According to r2SCAN, CaYPtZn intermetallic [#38] has a hull distance of 43 meV per atom, a cohesive energy of 4.12 eV atom⁻¹, a density of states at the Fermi level of 0.60 per eV per atom, a Sommerfeld parameter γ from the bare DOS at E_F of 5.68 mJ/(mol K²), a calculated density of 6.93 g/cc and a formation energy per atom including spin-orbit coupling of -0.764 eV atom⁻¹. According to r2SCAN, copper vanadium germanide (Cu2VGe) [#123] has a hull distance of 95 meV per atom, a cohesive energy of 4.16 eV atom⁻¹, a density of states at the Fermi level of 0.38 per eV per atom, a Sommerfeld parameter γ from the bare DOS at E_F of 3.56 mJ/(mol K²) and a calculated density of 8.06 g/cc. At the r2SCAN level, strontium platinum germanide (Sr3PtGe3) [#12] shows a hull distance of 57 meV per atom, a cohesive energy of 4.03 eV atom⁻¹, a density of states at the Fermi level of 0.35 per eV per atom, a Sommerfeld parameter γ from the bare DOS at E_F of 5.74 mJ/(mol K²), a calculated density of 6.16 g/cc and a formation energy per atom including spin-orbit coupling of -0.776 eV atom⁻¹. At the r2SCAN level, Sc4RuPt3 intermetallic [#139] shows a hull distance of 15 meV per atom, a cohesive energy of 6.10 eV atom⁻¹, a density of states at the Fermi level of 0.42 per eV per atom, a Sommerfeld parameter γ from the bare DOS at E_F of 7.92 mJ/(mol K²), a calculated density of 10.4 g/cc and a formation energy per atom including spin-orbit coupling of -1.148 eV atom⁻¹. At the r2SCAN level, NiZn2In intermetallic [#63] shows a hull distance of 92 meV per atom, a cohesive energy of 2.60 eV atom⁻¹, a density of states at the Fermi level of 0.29 per eV per atom, a Sommerfeld parameter γ from the bare DOS at E_F of 2.76 mJ/(mol K²) and a calculated density of 8.05 g/cc. At the r2SCAN level, Zr3Al3Si2 [P-62m] shows a hull distance of 71 meV per atom, a cohesive energy of 5.33 eV atom⁻¹, a density of states at the Fermi level of 0.48 per eV per atom, a Sommerfeld parameter γ from the bare DOS at E_F of 9.04 mJ/(mol K²) and a calculated density of 4.80 g/cc. At the r2SCAN level, MoAs2 (molybdenum diarsenide) [#12] shows a hull distance of 0.0 meV per atom, a cohesive energy of 4.06 eV atom⁻¹, a density of states at the Fermi level of 0.32 per eV per atom, a Sommerfeld parameter γ from the bare DOS at E_F of 2.22 mJ/(mol K²) and a calculated density of 8.02 g/cc. According to r2SCAN, Ni2RhCu3 intermetallic [#11] has a hull distance of 94 meV per atom, a cohesive energy of 4.31 eV atom⁻¹, a density of states at the Fermi level of 0.81 per eV per atom, a Sommerfeld parameter γ from the bare DOS at E_F of 11.46 mJ/(mol K²) and a calculated density of 9.71 g/cc. At the r2SCAN level, Mg3In2Sn3 intermetallic [#71] shows a hull distance of 96 meV per atom, a cohesive energy of 2.51 eV atom⁻¹, a density of states at the Fermi level of 0.39 per eV per atom, a Sommerfeld parameter γ from the bare DOS at E_F of 7.28 mJ/(mol K²), a calculated density of 5.68 g/cc and a formation energy per atom including spin-orbit coupling of -0.050 eV atom⁻¹. At the r2SCAN level, zirconium nickel carbide (ZrNiC) [#189] shows a hull distance of 327 meV per atom, a cohesive energy of 6.33 eV atom⁻¹, a density of states at the Fermi level of 0.19 per eV per atom, a Sommerfeld parameter γ from the bare DOS at E_F of 1.38 mJ/(mol K²) and a calculated density of 7.84 g/cc. At the r2SCAN level, platinum rhodium oxide (PtRhO4) [#109] shows a hull distance of 11 meV per atom, a cohesive energy of 4.53 eV atom⁻¹, a density of states at the Fermi level of 0.37 per eV per atom, a Sommerfeld parameter γ from the bare DOS at E_F of 5.16 mJ/(mol K²), a calculated density of 9.43 g/cc and a formation energy per atom including spin-orbit coupling of -0.799 eV atom⁻¹. According to r2SCAN, Sr2AgAu3In4 intermetallic [#115] has a hull distance of 26 meV per atom, a cohesive energy of 3.19 eV atom⁻¹, a density of states at the Fermi level of 0.44 per eV per atom, a Sommerfeld parameter γ from the bare DOS at E_F of 10.4 mJ/(mol K²), a calculated density of 8.87 g/cc and a formation energy per atom including spin-orbit coupling of -0.568 eV atom⁻¹. According to r2SCAN, AgAu2Zn2 intermetallic [#12] has a hull distance of 26 meV per atom, a cohesive energy of 2.70 eV atom⁻¹, a density of states at the Fermi level of 0.23 per eV per atom, a Sommerfeld parameter γ from the bare DOS at E_F of 2.70 mJ/(mol K²), a calculated density of 13.11 g/cc and a formation energy per atom including spin-orbit coupling of -0.176 eV atom⁻¹. At the r2SCAN level, TiNb2Ga4 intermetallic [#139] shows a hull distance of 88 meV per atom, a cohesive energy of 4.49 eV atom⁻¹, a density of states at the Fermi level of 0.22 per eV per atom, a Sommerfeld parameter γ from the bare DOS at E_F of 3.57 mJ/(mol K²) and a calculated density of 7.31 g/cc. At the r2SCAN level, antiperovskite PdMn3N [#221] shows a hull distance of 0.0 meV per atom, a cohesive energy of 4.26 eV atom⁻¹, a density of states at the Fermi level of 0.39 per eV per atom, a Sommerfeld parameter γ from the bare DOS at E_F of 4.65 mJ/(mol K²) and a calculated density of 7.52 g/cc. According to r2SCAN, V15Mn [Cmmm] has a hull distance of 9 meV per atom, a cohesive energy of 4.60 eV atom⁻¹, a density of states at the Fermi level of 1.34 per eV per atom, a Sommerfeld parameter γ from the bare DOS at E_F of 50.4 mJ/(mol K²) and a calculated density of 6.46 g/cc. According to r2SCAN, zirconium titanium selenide (ZrTiSe3) [#12] has a hull distance of 70 meV per atom, a cohesive energy of 5.00 eV atom⁻¹, a density of states at the Fermi level of 0.43 per eV per atom, a Sommerfeld parameter γ from the bare DOS at E_F of 5.05 mJ/(mol K²) and a calculated density of 5.59 g/cc. At the r2SCAN level, HfPdAu6 intermetallic [#12] shows a hull distance of 44 meV per atom, a cohesive energy of 4.16 eV atom⁻¹, a density of states at the Fermi level of 0.41 per eV per atom, a Sommerfeld parameter γ from the bare DOS at E_F of 7.76 mJ/(mol K²), a calculated density of 17.47 g/cc and a formation energy per atom including spin-orbit coupling of -0.304 eV atom⁻¹. At the r2SCAN level, Sc5Mo2 intermetallic [#139] shows a hull distance of 50 meV per atom, a cohesive energy of 4.44 eV atom⁻¹, a density of states at the Fermi level of 0.63 per eV per atom, a Sommerfeld parameter γ from the bare DOS at E_F of 10.43 mJ/(mol K²) and a calculated density of 4.51 g/cc. According to r2SCAN, Y2MgIn2 intermetallic [#127] has a hull distance of 33 meV per atom, a cohesive energy of 3.48 eV atom⁻¹, a density of states at the Fermi level of 0.63 per eV per atom, a Sommerfeld parameter γ from the bare DOS at E_F of 7.45 mJ/(mol K²) and a calculated density of 5.33 g/cc. At the r2SCAN level, Ba5Sr2Ag intermetallic [#55] shows a hull distance of 51 meV per atom, a cohesive energy of 2.12 eV atom⁻¹, a density of states at the Fermi level of 0.86 per eV per atom, a Sommerfeld parameter γ from the bare DOS at E_F of 16.32 mJ/(mol K²) and a calculated density of 3.60 g/cc. According to r²SCAN+rVV10, Ba6AsTe2Br3 [#12] has a hull distance of 7 meV per atom, a cohesive energy of 4.13 eV atom⁻¹, a density of states at the Fermi level of 0.36 per eV per atom, a Sommerfeld parameter γ from the bare DOS at E_F of 10.2 mJ/(mol K²), a calculated density of 5.01 g/cc and a formation energy per atom including spin-orbit coupling of -1.975 eV atom⁻¹. At the r2SCAN level, holmium zinc germanide (Ho4Zn5Ge6) [#36] shows a hull distance of 0.0 meV per atom, a density of states at the Fermi level of 0.08 per eV per atom, a Sommerfeld parameter γ from the bare DOS at E_F of 2.7 mJ/(mol K²) and a calculated density of 8.06 g/cc. According to r2SCAN, LaYPd3 intermetallic [#63] has a hull distance of 54 meV per atom, a cohesive energy of 4.92 eV atom⁻¹, a density of states at the Fermi level of 0.56 per eV per atom, a Sommerfeld parameter γ from the bare DOS at E_F of 6.60 mJ/(mol K²) and a calculated density of 8.05 g/cc. At the r2SCAN level, ScNiIn2 [I4/mmm] shows a hull distance of 46 meV per atom, a cohesive energy of 3.78 eV atom⁻¹, a density of states at the Fermi level of 0.66 per eV per atom, a Sommerfeld parameter γ from the bare DOS at E_F of 6.24 mJ/(mol K²) and a calculated density of 7.31 g/cc. At the r2SCAN level, Ba3Ni2Zn intermetallic [#62] shows a hull distance of 129 meV per atom, a cohesive energy of 2.78 eV atom⁻¹, a density of states at the Fermi level of 0.57 per eV per atom, a Sommerfeld parameter γ from the bare DOS at E_F of 7.98 mJ/(mol K²) and a calculated density of 5.33 g/cc. According to r2SCAN, cobalt ruthenium sulfide (CoRuS4) [#14] has a hull distance of 30 meV per atom, a cohesive energy of 4.36 eV atom⁻¹, a density of states at the Fermi level of 0.07 per eV per atom, a Sommerfeld parameter γ from the bare DOS at E_F of 1.02 mJ/(mol K²) and a calculated density of 5.34 g/cc. At the r2SCAN level, CaCu5In intermetallic [#119] shows a hull distance of 99 meV per atom, a cohesive energy of 3.50 eV atom⁻¹, a density of states at the Fermi level of 0.35 per eV per atom, a Sommerfeld parameter γ from the bare DOS at E_F of 5.81 mJ/(mol K²) and a calculated density of 7.21 g/cc. At the r2SCAN level, SrSc4Zn5 intermetallic [#123] shows a hull distance of 43 meV per atom, a cohesive energy of 2.86 eV atom⁻¹, a density of states at the Fermi level of 0.69 per eV per atom, a Sommerfeld parameter γ from the bare DOS at E_F of 16.3 mJ/(mol K²) and a calculated density of 4.91 g/cc. At the r2SCAN level, Ti4FeCo intermetallic [#65] shows a hull distance of 40 meV per atom, a cohesive energy of 4.86 eV atom⁻¹, a density of states at the Fermi level of 0.82 per eV per atom, a Sommerfeld parameter γ from the bare DOS at E_F of 11.64 mJ/(mol K²) and a calculated density of 5.87 g/cc. At the r2SCAN level, Mg2PdZn6 intermetallic [#12] shows a hull distance of 67 meV per atom, a cohesive energy of 2.03 eV atom⁻¹, a density of states at the Fermi level of 0.28 per eV per atom, a Sommerfeld parameter γ from the bare DOS at E_F of 5.94 mJ/(mol K²) and a calculated density of 6.25 g/cc. According to r2SCAN, Zr4C3P [#194] has a hull distance of 6 meV per atom, a cohesive energy of 7.26 eV atom⁻¹, a density of states at the Fermi level of 0.18 per eV per atom, a Sommerfeld parameter γ from the bare DOS at E_F of 3.52 mJ/(mol K²) and a calculated density of 6.22 g/cc.